First-principles data

1. orthorhombic SrGePN₃ in Pnma: r²SCAN volume 15.1 Å³ per atom